spinel MgRh2O4 (space group Fd-3m), (100) surface, ending in half a plane of Mg over 2 O / r2SCAN / energy of filled surface states above the top of the valence band 0.10 eV / bulk CBM minus lowest unoccupied surface-state energy 0.68 eV / azimuthally averaged tensile surface stress 2.2 N/m
alpha-CaZn2(PO4)2(010), terminated by O over Zn / r2SCAN / energy of filled surface states above the top of the valence band 0.44 eV / azimuthally averaged tensile surface stress -0.2 N/m
MgHf2O5(110) (space group Cmcm), terminated by 2 O over O / r2SCAN / energy of filled surface states above the top of the valence band 0.29 eV / bulk CBM minus lowest unoccupied surface-state energy 0.18 eV / azimuthally averaged tensile surface stress 1.4 N/m
Rb2ZrMo3O12(110) (space group C2/c), terminated by O (out of RbMoO) over 2 O, RbMo (out of RbMoO) and RbO / r2SCAN / energy of filled surface states above the top of the valence band 0.12 eV / azimuthally averaged tensile surface stress 0.0 N/m